Simulation summary

Sc2TeSe3 [P1], -4.5% biaxial strain parallel to (010), zero out-of-plane strain by HSE06 -> calculated band gap 0.65 eV
AcZnLiF6 [P312] by r2SCAN -> calculated band gap 6.07 eV
NbYN2 [P63/mmc], +1.5% (0001) biaxial strain by HISS -> calculated band gap 0.71 eV
Ir3Ca5S12 [P-62m], +1.6% uniaxial deformation along [1-100], cell otherwise fixed by HSE06 -> calculated band gap 0.00 eV
TiBe16Si15As32 [I-4] by r²SCANh -> calculated band gap 1.59 eV
RhSr3N3 [P63/m] by r2SCAN -> calculated band gap 0.00 eV
NpRb2SbTe4 [P2/m] by r²SCAN+rVV10 -> calculated band gap 1.01 eV
AlTlO2 [Ima2] by r²SCAN+rVV10 -> calculated band gap 3.05 eV